NaBaYF6 (P3) | hybrid DFT (HSE06) | computed energy band gap 9.03 eV
wurtzite ZnTe (P63mc) | DFT (r2SCAN) | lowest optical phonon frequency at Γ (imaginary shown as negative) 42.69 cm^-1 | ε∞ (isotropic average) 7.648 | mean long-wavelength refractive index 2.765; vs experiment: ZnTe (F-43m): electronic permittivity 7.3 (optical dielectric constant), refractive index 2.71 (at 2060 nm, 298 K)
BiSb (Pmma) | r²SCAN+rVV10 | formation energy per atom 0.01 eV/atom
IrKRb2F6 (C2/m) | DFT (r2SCAN) | electric field gradient Vzz at Rb -1.34 ×10²¹ V/m² | asymmetry parameter of the electric field gradient at Rb 0.94 | unsigned quadrupole coupling constant (QCC) of Rb 4.32 MHz | Rb NQR frequency ν_NQR (highest line) 2.46 MHz | electric field gradient Vzz at K -0.82 ×10²¹ V/m² | asymmetry parameter of the electric field gradient at K 0.65
C4H22Cl3O10Pr (P-1) | hybrid DFT (HSE06) (remark: 4f levels left out) | computed minimum direct band gap 6.82 eV
SnFeF4 (P-1), (1 0 0) surface, F termination above Fe, from the bulk band edges | r²SCAN+U | surface electron affinity χ 2.84 eV
Cu5Ca (P6/mmm) | DFT (r2SCAN) | electron-phonon interaction constant λel-ph 0.21 | share of the total EPC constant due to the three lowest-frequency phonon branches 28 % | superconducting Tc 0.00 K | anisotropic superconducting transition temperature 0.00 K | electronic specific heat coefficient γ including electron-phonon enhancement 6.3 mJ/(K² mol of formula units) | N_↑(EF) + N_↓(EF) 0.37 per eV per atom
ZnPb2SSe2 (Cmc21) | evGW0@r²SCAN | computed smallest valence-to-conduction band gap at the same k-point 2.167 eV
In3Sr9N2 (P-3m1) | DFT (r2SCAN) (remark: metallic, and in good metals electrons carry most of the heat) | B/G 1.28 | longitudinal sound velocity 3.78 km s⁻¹ | shear wave velocity 2.34 km s⁻¹ | average speed of sound 2.58 km s⁻¹ | θD 240 K | minimum lattice thermal conductivity 0.46 W/m·K
NbMnF6 (P-1) | r²SCAN+U | Néel temperature 29 K | mean-field estimate of the ordering temperature 45 K | asymptotic Curie temperature -19 K | energy width of the spin-wave spectrum 23 meV | maximum magnon velocity v_max 1.4 km s⁻¹ | minimum magnon velocity v_min 0.61 km s⁻¹
Pt3Ni4Co2 (C2/m) | DFT-PBEsol | bulk elastic modulus 246 GPa
orthorhombic AlYO3, missing Al atom | r²SCAN with HSE06 band edges | zero-phonon transition energy for electron capture by the q = -2 defect 5.52 eV | mean energy of the phonons coupled to electron capture by a center of charge -2 60 meV | Eem (radiative e⁻ capture, initial charge -2) 4.41 eV
NbZr2Y (P4/mmm) | DFT (r2SCAN) | DOS at the Fermi level 1.17 per eV per atom
Au2SrF12 (P-4m2), p-type transport | r²SCAN with spin–orbit coupling | maximum power factor per unit relaxation time (PF/τ) at room temperature 9.2 ×10¹⁰ W/(m K² s) | maximum power factor per unit relaxation time (PF/τ) at 600 K 14 ×10¹⁰ W/(m K² s) | maximum power factor per unit relaxation time (PF/τ) at 900 K 14 ×10¹⁰ W/(m K² s)
Na3Ce5Cl18 (P-6) | r²SCAN+U | onset of opposite-spin states below the top of the valence band 0.31 eV | CBM offset between the two spin channels 0.20 eV
PdCuBiSe3 (P212121), Pd-on-Cu antisite | r²SCAN with HSE06 band edges | zero-phonon transition energy for electron capture by the q = +1 defect 0.56 eV | Franck–Condon shift for electron capture at charge +1 0.09 eV | Eem (radiative e⁻ capture, initial charge +1) 0.47 eV | emission FWHM at room temperature for electron capture in charge state +1 0.16 eV